{"formula": "Au2 Sb1", "sg": "Cmcm", "xc": "r²SCAN", "bulk elastic modulus [GPa]": 106}
{"formula": "Ba2 In2 Mg1 P4", "sg": "C2/m", "xc": "r2SCAN+rVV10", "bulk elastic modulus [GPa]": 51}
{"formula": "B1 Pt2 Tm1", "sg": "P6222", "xc": "r²SCAN", "bulk elastic modulus [GPa]": 180}
{"formula": "Ag3 Ge1 P7", "sg": "P21/m", "xc": "r²SCAN", "bulk elastic modulus [GPa]": 76}
{"formula": "Ag1 In1 Mg2 Se4", "sg": "Pmn21", "xc": "r2SCAN+rVV10", "bulk elastic modulus [GPa]": 52}
{"formula": "Ag7 Pb1", "sg": "Fm-3m", "xc": "HSE", "bulk elastic modulus [GPa]": 76}
{"formula": "Bi4 Th1 Y3", "sg": "Cmmm", "xc": "r2SCAN+rVV10", "bulk elastic modulus [GPa]": 65}
{"formula": "Ag1 In5 Se8", "sg": "P-42m", "xc": "r2SCAN+rVV10", "bulk elastic modulus [GPa]": 34}
{"formula": "Al1 As1 S1 Zn1", "sg": "R3m", "xc": "r²SCAN", "bulk elastic modulus [GPa]": 74}
{"formula": "Ho2 Ni2 Pb1", "sg": "Cmmm", "xc": "r²SCAN", "bulk elastic modulus [GPa]": 85}
{"formula": "CrMn2Ru", "sg": "Fm-3m", "xc": "r²SCAN", "bulk elastic modulus [GPa]": 144}
{"formula": "Rb1 Se2 Ti1", "sg": "C2/c", "xc": "GGA-PBEsol", "bulk elastic modulus [GPa]": 16}
{"formula": "Ba1 Cu1 Te2", "sg": "P4/nmm", "xc": "r2SCAN+rVV10", "bulk elastic modulus [GPa]": 41}
{"formula": "In2 O4 Pb1", "sg": "Pnma", "xc": "r2SCAN+rVV10", "bulk elastic modulus [GPa]": 149}
{"formula": "ordered Ta2W0.5Mo0.5Cu", "sg": "Amm2", "xc": "PET-OMAD-S (machine-learned potential)", "bulk elastic modulus [GPa]": 204}
{"formula": "Ca1 N6 Ni2 Y5", "sg": "P4mm", "xc": "GGA-PBEsol", "bulk elastic modulus [GPa]": 150}
{"formula": "Cu2 Mg1 S3 Si1 Te1", "sg": "Cm", "xc": "r²SCAN", "bulk elastic modulus [GPa]": 70}
{"formula": "Ba1 Ir1 Sr6", "sg": "C2/c", "xc": "r²SCAN", "bulk elastic modulus [GPa]": 12}
{"formula": "alpha-Fe2SiO4", "xc": "MS2", "bulk elastic modulus [GPa]": 187, "experimental value": "bulk modulus = 134 GPa (fayalite)"}
{"formula": "Ag6 La1 Sr2", "sg": "P6/mmm", "xc": "r²SCAN", "bulk elastic modulus [GPa]": 48}
{"formula": "SrMg11Pt", "sg": "C2/m", "xc": "r²SCAN", "bulk elastic modulus [GPa]": 43}
{"formula": "Co2 Cu1 Hf2", "sg": "Immm", "xc": "r²SCAN", "bulk elastic modulus [GPa]": 162}
{"formula": "Ag16In15TaTe24Se8", "sg": "P1", "xc": "r2SCAN+rVV10", "bulk elastic modulus [GPa]": 46}
{"formula": "Cu3 O5 Sr2", "sg": "Cmmm", "xc": "r²SCAN", "bulk elastic modulus [GPa]": 116}
{"formula": "RhCu2Al3", "sg": "P-3m1", "xc": "r²SCAN", "bulk elastic modulus [GPa]": 161}
{"formula": "Pd", "sg": "R-3m", "xc": "r²SCAN", "bulk elastic modulus [GPa]": 184, "experimental value": "Pd (Fm-3m): bulk modulus = 180.8 GPa (298 K, isothermal)"}
{"formula": "P6 Sc5 Y1", "sg": "C2/m", "xc": "r²SCAN", "bulk elastic modulus [GPa]": 100}
{"formula": "Li3VO4·6H2O", "sg": "R3", "xc": "r²SCAN", "bulk elastic modulus [GPa]": 43}
{"formula": "La2SnSe", "sg": "R-3m", "xc": "GGA-PBEsol", "bulk elastic modulus [GPa]": 59}
{"formula": "Ba3TeO6", "sg": "R-3", "xc": "r²SCAN", "bulk elastic modulus [GPa]": 83}
{"formula": "Ge1 In1 Te1", "sg": "R-3m", "xc": "r2SCAN+rVV10", "bulk elastic modulus [GPa]": 29}
{"formula": "C22H16N2", "sg": "P-1", "xc": "r2SCAN+rVV10", "bulk elastic modulus [GPa]": 14}